r2SCAN gives Hf3Pt4Ge4 (#71) a volume of the unit cell of 372.5 Å³ and a number of atoms in the cell of 22.
r2SCAN gives ZrIr2Pt (#65) a volume of the unit cell (Z = 2) of 125.3 Å³.
M06-SX gives TaNb3Co4Si4 (P-43m) a cell volume V of 172.2 Å³ and a number of formula units Z of 1.
MACE-MPA-0 (machine-learned potential) predicts that Y2Bi4O9 (C2/m) has a unit-cell volume (30 atoms) of 489.5 Å³.
r2SCAN gives Na2CrF4 (#14) a volume of the unit cell (14 atoms) of 177.0 Å³.
rVV10 predicts that NbS2F2 (P-1) has a cell volume of 169.6 Å³ and a number of atoms in the cell of 10.
r2SCAN gives RbMg4Bi3 (P4/mmm) (remark: doubtful: two programs disagree under PBEsol) a volume of the unit cell (Z = 1) of 262.5 Å³.
PBE gives rocksalt lead monotelluride (#225) a unit cell volume of 283.4 Å³ and a number of atoms in the cell of 8.